Calculated properties

Compound, Functional, Remark, Effective work function (EWF) [eV]
"crystalline W3TiN4 deposited on HfSiO4, with 2 interfacial O atoms per nm²", r2SCAN meta-GGA, a learned potential made the glass; this method failed its lab check, 4.485
Al3Ir deposited on HfO2, r2SCAN meta-GGA, a learned potential made the glass; this method failed a lab check: effective work function on HfO₂, 3.551
"largely disordered Be3Pd deposited on HfO2, with 7 interfacial O atoms per nm²", r2SCAN meta-GGA, a learned potential made the glass; this method failed its lab check, 3.519
Hf3Lu deposited on HfO2, r2SCAN meta-GGA, a learned potential made the glass; this method failed a lab check: effective work function on HfO₂, 3.40
crystalline WZrN2 on amorphous HfO2, r2SCAN meta-GGA, a learned potential made the glass; this method failed its lab check, 4.406